CsLaS$_2$ (P6$_3$/mmc, #194) by MACE-MPA-0 (machine-learned potential) → unit cell volume (Z = 2) 263.9 Å³, volume per atom 32.98 Å³
rutile HfO$_2$ by GGA-PBEsol → unit cell volume (6 atoms) 74.80 Å³
Hf$_2$CN (P4/mmm, #123) by GGA-PBE → unit cell volume 48.67 Å³, number of atoms in the cell 4
Sn2PS (P4/mmm) by r²SCAN → unit cell volume (Z = 1) 91.16 Å³, volume per atom 22.79 Å³
Mn$_2$Pt$_9$Bi (P4/mmm, #123) by r²SCAN → unit cell volume (Z = 1) 190.4 Å³
TiNbB$_2$ (P4/mmm, #123) by LDA → unit cell volume 45.80 Å³, number of atoms in the cell 4
ordered Ta$_{0.5}$Nb$_{0.5}$C (P$\bar{6}$, #174) by r2SCAN+rVV10+SOC → unit cell volume 145.6 Å³, number of atoms in the cell 12
InSn3Se4 (P4/mmm) by r²SCAN → unit cell volume 214.4 Å³, number of formula units Z 1, volume per atom 26.80 Å³
TiBi$_2$ScO$_6$ (R3, #146) by optPBE-vdW → unit cell volume (hexagonal axes, Z = 3) 398.3 Å³
C$_9$H$_7$BrN$_2$O$_4$ (P2$_1$, #4) by r2SCAN+rVV10 → unit cell volume (46 atoms) 487.1 Å³
CsAcTe$_4$ (P4/nbm, #125) by r2SCAN+rVV10 → unit cell volume 490.9 Å³, number of formula units Z 2, volume per atom 40.91 Å³
FeB$_2$ (Pnma, #62) by r²SCAN → unit cell volume 84.96 Å³, number of formula units Z 4
α-BeCl$_2$ by HSE06+D3 → unit cell volume 259.8 Å³, number of atoms in the cell 12
Cs$_2$VH$_4$F$_{10}$ (P2$_1$/c, #14) by r2SCAN+U → unit cell volume (Z = 2) 501.5 Å³
Ga$_6$AsSb$_5$ (Cm, #8) by r²SCAN → unit cell volume 667.0 Å³, number of atoms in the cell 24, volume per atom 27.79 Å³
GaScO$_3$ (R$\bar{3}$, #148) by GGA-PBE → unit cell volume (hexagonal axes) 330.7 Å³, number of atoms in the cell 30